Within r²SCAN, HfZr2Pd4Sb4 [Pm] is found to have a density of electronic states at εF of 0.18 per eV per atom.
Mg2Co3Ni [R-3m] was studied in r²SCAN, where its density of electronic states at εF equals 0.71 per eV per atom.
Mg14MnBi [Amm2] was studied in r²SCAN, where its density of electronic states at εF equals 0.37 per eV per atom.
AgIn4Bi [C2/m] was studied in r²SCAN, where its density of electronic states at εF equals 0.38 per eV per atom.